Computed values

In₄C₃ (R3̄m) | DFT-LDA | volume of the conventional unit cell (hexagonal axes): 344.2 Å³ | number of formula units Z: 3